Simulation summary

| crystal | symmetry | case | method | remark | result |
|---|---|---|---|---|---|
| Co2PtPd8 | C2/m, no. 12 | - | MACE-MPA-0 (machine-learned potential) | - | cell volume per atom 15 A^3/atom |
| TiCo4Cu3 | I4/mmm, no. 139 | using the TiCo4Al3 cell parameters | PBEsol+DMFT | - | highest long-lived on-site d-electron moment in the paramagnetic (PM) phase 0.620 μ_B; largest instantaneous d-electron local moment 1.615 μ_B; quasiparticle mass enhancement 1/Z 1.993 |
| LaY3Pd12 | P4/mmm, no. 123 | - | r2SCAN | - | reflectance at 450 nm 57 %; reflectance at 550 nm 50 %; reflectance at 633 nm 43 %; reflectance at 650 nm 42 % |
| Y2Hf2N3 | C2/m | - | r2SCAN | - | elongation of the crystal's equilibrium form 1.21; flatness of the Wulff polyhedron 1.01; Wulff area ratio A_{hkl}/A_total for the dominant form 68 %; surface energy weighted by Wulff facet area fractions 1.45 J/m²; E_f of a 5 nm nanoparticle -1.472 eV per atom; Wulff shape sphericity Ψ 0.83 |
| Hg2Zn2Se3Te | P-4m2 | - | Stillinger-Weber (force field) | - | cell volume per atom 26 A^3/atom |
| V2GaC(0001) (P63/mmc) on a ZrO2(001) (P42/nmc) substrate | - | - | r2SCAN+rVV10 | this method failed a lab check: work of separation | interface separation energy 2.58 J/m² |
| GaTiV3Se8 | R3m, no. 160 | - | r2SCAN | - | saturation magnetic polarisation J_s 0.25 T |
| Zr2Co2In | P4/mbm, no. 127 | (110) surface plane, terminated by half a plane of In over Zr | r2SCAN | - | outward relaxation of surface In atoms relative to the slab center -0.09 angstrom |